First-principles data

vdW-DF2 run on V6Mo3MnCr2 in Cmmm finished: conventional cell volume (24 atoms) = 338.4 Å³, volume per atom = 14.10 Å³
r2SCAN run on tetragonal Mn₃FeIr₆ in P4/mmm, no. 123 finished: conventional cell volume (Z = 2) = 272.8 Å³, volume per atom = 13.64 Å³
HSE06 run on orthorhombic TiMoRuPt in Ama2, no. 40 finished: cell volume = 238.2 Å³, number of atoms in the cell = 16, volume per atom = 14.89 Å³
RPBE run on 4H-metallic silver finished: unit cell volume (4 atoms) = 74.78 Å³
HSE06+D3 run on monoclinic PON₉ in P2₁/c, no. 14 finished: volume of the unit cell (Z = 4) = 628.8 Å³
r²SCAN+D3(BJ) run on tetragonal WZnAl₂ in I4̄m2, no. 119 finished: cell volume = 114.2 Å³, number of atoms in the cell = 8
r2SCAN run on monoclinic thallium(I) metavanadate in P2₁/m, no. 11 finished: unit-cell volume = 164.7 Å³, number of formula units Z = 2
rev-vdW-DF2 run on monoclinic Mg₂HgO₃ in C2/m, no. 12 finished: cell volume (Z = 4) = 273.7 Å³
r2SCAN run on tetragonal Ga₄GeSb₂Se in I4̄2m, no. 121 finished: cell volume (Z = 2) = 421.6 Å³
r2SCAN run on trigonal TaMo₂N₃ in P3̄m1, no. 164 finished: unit cell volume (6 atoms) = 62.25 Å³
r²SCAN+rVV10 run on triclinic Ga₃P₄ in P1, no. 1 finished: unit cell volume (Z = 10) = 1404 Å³
PBEsol run on In2PSb in R3m finished: cell volume V (hexagonal axes) = 358.3 Å³, number of atoms in the cell = 12